Computed values

Q: What does DFT-r2SCAN give for Cr2RhIr5 (space group Amm2)?
A: The asymmetry parameter η of the Rh EFG tensor is 0.96.

Q: What does DFT-r2SCAN give for Ba2 Bi1 O6 Ru1 (space group Fm3̄m)?
A: The asymmetry parameter η of the Ru EFG tensor is 0.00, the Ru quadrupolar coupling magnitude is 0.363 MHz, the frequency of the uppermost Ru NQR line is 0.109 MHz, the principal component of the electric field gradient at the oxygen site is 7.87 ×10²¹ V/m², the asymmetry parameter η of the O EFG tensor is 0.00 and the O quadrupolar coupling magnitude is 4.87 MHz.

Task: estimate the DFT-r2SCAN result for Al1 Ga3 P4 (space group P4̄3m).
Answer: asymmetry parameter η of the P EFG tensor 0.00

Q: What does r²SCAN+rVV10 give for Be1 I4 Li2 (space group I4̄2m)?
A: The asymmetry parameter η of the I EFG tensor is 0.47, the I quadrupolar coupling magnitude is 472 MHz and the frequency of the uppermost I NQR line is 136 MHz.